Q: What does r2SCAN+rVV10 give for KCrVO6 (space group P-1)?
A: The unit-cell volume (18 atoms) is 250.9 Å³.

Q: What does r²SCAN give for 2H-tantalum diselenide (space group P63/mmc)?
A: The unit cell volume (Z = 2) is 140.5 Å³ and the volume per atom is 23.42 Å³.

Task: estimate the GGA-PBEsol result for tetragonal PdGa2F5 (space group P4/mmm).
Answer: volume of the unit cell (8 atoms) 134.0 Å³

Q: What does PET-OMat-S (machine-learned potential) give for aluminum antimonide?
A: The unit cell volume is 241.8 Å³, the number of formula units Z is 4 and the volume per atom is 30.23 Å³.

Q: What does GGA-PBEsol give for TaNb3C4 (space group P-6m2)?
A: The unit-cell volume is 103.4 Å³ and the number of formula units Z is 1.

Task: estimate the r2SCAN+rVV10 result for monoclinic GaAt3 (space group C2/m).
Answer: unit cell volume (16 atoms) 697.6 Å³ and volume per atom 43.60 Å³

Task: estimate the r²SCAN result for orthorhombic Nd2US5 (space group Pnma).
Answer: cell volume V (32 atoms) 732.5 Å³

Task: estimate the GGA-PBE result for fluoroperovskite cesium calcium fluoride.
Answer: volume of the unit cell (Z = 1) 95.74 Å³ and volume per atom 19.15 Å³

Task: estimate the r²SCAN result for rhombohedral Al4BiSb3 (space group R3m).
Answer: unit cell volume (hexagonal axes) 722.6 Å³, number of formula units Z 3 and volume per atom 30.11 Å³

Task: estimate the GGA-PBEsol result for monoclinic SnSi3CGe3 (space group Cm).
Answer: unit cell volume 310.3 Å³, number of atoms in the cell 16 and volume per atom 19.39 Å³

Task: estimate the r²SCAN result for AcGe (space group Cmcm).
Answer: cell volume V 242.2 Å³ and number of formula units Z 4

Task: estimate the r2SCAN+rVV10 result for trigonal V8O7Cl2 (space group P-3m1).
Answer: unit-cell volume 192.1 Å³, number of formula units Z 1 and volume per atom 11.30 Å³